First-principles data

[DFT-r2SCAN] ScPt3Ge (P4mm): unit cell volume (Z = 1) = 90.69 Å³
[DFT-r2SCAN] Na4BaSb2 (R-3m): cell volume (hexagonal axes) = 663.6 Å³, number of formula units Z = 3
[DFT-r2SCAN] GdN (Fm-3m): cell volume V (8 atoms) = 124.9 Å³
[DFT-PBE] Y2Pt2Bi (P4/mbm): conventional cell volume = 231.3 Å³, number of formula units Z = 2
[rVV10] YbTe (Fm-3m): volume of the conventional unit cell (Z = 4) = 251.6 Å³
[r²SCAN+D3(BJ)] alpha-Bi2SeO5 (Aem2): unit cell volume (64 atoms) = 1013 Å³
[DFT-r2SCAN] Y2IrPd (P4/mmm): cell volume (4 atoms) = 82.24 Å³
[r²SCAN+rVV10] Na3NbS4 (P-421c): cell volume = 359.8 Å³, number of atoms in the cell = 16, volume per atom = 22.49 Å³